| Formula | Symmetry | Functional | Remark | Result |
|---|---|---|---|---|
| X1-Sm2SiO5 | - | r2SCANh | 4f moments left out | net magnetic moment per formula unit 0.00 μB |
| zirconium niobium silicide ZrNbSi2 | P-6m2 | r2SCAN | - | total spin moment 0.00 μB/formula unit |